compound	functional	NN Cu–O separation [angstrom]	NN Fe–O separation [angstrom]	NN Eu–O separation [angstrom]
A-site-ordered perovskite EuCu3Fe4O12	r2SCAN+U	1.86	2.00	2.60